When Pd₇Se₄ (P2₁2₁2) (at 300 K) is calculated with DFT-r2SCAN (remark: metallic, and in good metals electrons carry most of the heat; the lattice part leaves out scattering by electrons, so may be too high), the electronic heat conductivity λe at room temperature by the Wiedemann–Franz–Lorenz law is 7.9 W/(m·K), the a-axis lattice thermal conductivity is 1.2 W/(m·K), the κ_lat (b axis) is 1.4 W/(m·K) and the κL,c is 1.7 W/(m·K). We ran r2SCANh on Cd7SnSi8As4P12 (P1) and found that its formation energy from the elements is -0.2 eV atom⁻¹. We ran r2SCAN+rVV10 on AgW6Te6 (C2/m) and found that its N_4d(EF) of Ag in states/(eV·Ag atom) is 0.086, its N_5d(EF) of W in states/(eV·W atom) is 0.19, its N_5s(EF) of Te in states/(eV·Te atom) is 0.003 and its N_5p(EF) of Te in states/(eV·Te atom) is 0.31. We ran r2SCAN with HSE06's shift on melt-quenched amorphous Hf–La–O (30.2 at.% Hf, 3.7 at.% La and 66 at.% O) (remark: a learned potential made the glass) and found that its calculated Tauc-plot optical bandgap is 5.51 eV and its n at 633 nm is 2.086. When KHgPdF₆ (C2) is calculated with DFT-HSE06, the largest sphere-integrated Pd moment magnitude is 0.62 μB and the largest sphere-integrated F moment magnitude is 0.11 μB. When electrons in GeSi2As3 (C2/m) is calculated with r2SCAN with spin–orbit coupling (remark: The undoped crystal's own electrons and holes change the coefficient by 10 μV/K or more up to 10¹⁸ per cm³ at 900 K, and the second set's often at heavier doping and lower temperature too. Those values hang on the gap, and on giving electrons and holes the same relaxation time. r2SCAN usually makes a gap too narrow. HSE06 gives these bands a gap of 1.24 eV), the maximum S²σ/τ at room temperature is 9.6 ×10¹⁰ W/(m K² s), the maximum S²σ/τ at 600 K is 25 ×10¹⁰ W/(m K² s) and the maximum S²σ/τ at 900 K is 45 ×10¹⁰ W/(m K² s). We ran BEEF-vdW on AgCuHgSnTe₄ (I4̄) (-1.5% uniaxial strain along [100]) and found that its volume is 34 Å3/atom. We ran DFT-r2SCAN on Zr₂MoPd (P4/mmm) and found that its Zr-site Vzz is 2.82 ×10²¹ V/m², its quadrupole asymmetry parameter for zirconium is 0.00, its Zr quadrupolar coupling magnitude is 12.0 MHz, its highest Zr NQR frequency is 3.60 MHz, its Mo-site Vzz is 8.58 ×10²¹ V/m² and its quadrupole asymmetry parameter for molybdenum is 0.00. We ran DFT-PBEsol on Ir₅Tl (Cmmm) and found that its calculated energy gap is 0.0 eV. We ran DFT-r2SCAN on KSi (I4₁/acd) (at 300 K) and found that its cubic-to-harmonic force ratio in percent at classical thermal displacements is 24, its percent of heat-carrying phonon scattering due to four-phonon processes is 11 and its 100 × κC/(κP + κC) is 35. When Sr3Ag2Ge3 (Cmcm) is calculated with DFT-r2SCAN, the imaginary part of the interband dielectric function at 3 eV is 10 and the imaginary part of the interband dielectric function at 5 eV is 5.6. When Ba₃Hf₂TiO₉ (P3̄m1) is calculated with DFT-r2SCAN, the highest phonon frequency ω_max is 803 cm^-1, the maximum longitudinal phonon frequency at the Gamma point is 796 cm^-1, the mean vibrational frequency is 291 cm^-1, the θD (from mean phonon frequency) is 558 K, the largest phonon DOS gap is 111 cm^-1 and the E_ZPE is 54.1 meV/atom. We ran DFT-r2SCAN on MgZr₂Co₃ (P4/mmm) and found that its electron occupation of the 4d subshell per zirconium atom is 3.3, its centroid of the occupied Zr 4d PDOS (EF = 0) is -2.32 eV, its electron occupation of the 3d subshell per cobalt atom is 7.8 and its centroid of the occupied Co 3d PDOS (EF = 0) is -2.16 eV. When an Al vacancy defect in calcium titanate-type MgAl₂O₄ is calculated with r2SCAN with HSE06 band edges, the (2-/3-) triple acceptor level above the valence band is 2.94 eV and the (2-/3-) triple acceptor level below the conduction band is 4.18 eV. When Cs₄ZnBi₂ (C222₁) is calculated with r2SCAN+rVV10 shifted to the HSE06 gap, the refractive index along the a axis at 589 nm is 3.03, the n (E ∥ b, λ = 589 nm) is 2.95 and the index of refraction along c at a wavelength of 589 nm is 4.46. When Na₄PdPtH₄ (P4/mmm) is calculated with DFT-r2SCAN, the volume is 14 Å3/atom. When La₂Cr₂C₃ (C2/m) is calculated with DFT-r2SCAN, the electronic density of states near the Fermi level (within about 0.4 eV) is 0.642 states/eV per atom. We ran DFT-r2SCAN on spinel Ge₃N₄ and found that its vibrational Helmholtz free energy at 50 K is 86 meV/atom, its vibrational Helmholtz free energy at 100 K is 86 meV/atom, its vibrational Helmholtz free energy at 200 K is 81 meV/atom, its vibrational Helmholtz free energy at 298 K is 70 meV/atom, its vibrational Helmholtz free energy at 600 K is 5 meV/atom and its vibrational Helmholtz free energy at 1000 K is -133 meV/atom. We ran DFT-r2SCAN on CaMg₂Ag (P4/nmm) and found that its density of states at the Fermi level is 0.52 per eV per atom. When TaRhCo (P6₃/mmc) (-1.5% biaxial strain in the (0001) plane) is calculated with DFT-r2SCAN, the ε⊥ (normal to the (0001) plane) is 1.041 %. We ran DFT-PBEsol on In₅P₂Sb₃ (I4̄m2) and found that its minimum optical phonon frequency ω_min at the Γ point (imaginary modes negative) is 32.23 cm^-1. We ran r2SCAN+rVV10 with HSE06 band edges on Fm-3m ScN(100) on P42/mnm TiO2(100) and found that its Ev(ScN) - Ev(TiO₂) is 2.93 eV and its Ec(ScN) - Ec(TiO₂) is 0.476 eV. We ran r2SCAN with spin–orbit coupling on ScZr₂Co₃ (P4/mmm) and found that its magnetic hardness parameter is 1.20, its upper limit of the energy product is 14 kJ/m³ and its spin magnetization is 0.26 T. When F replacing Te in ZnAlSbTe (R3m) is calculated with r2SCAN+rVV10 with HSE06 band edges, the FWHM at room temperature of the luminescence from hole capture by a centre of charge -3 is 0.27 eV.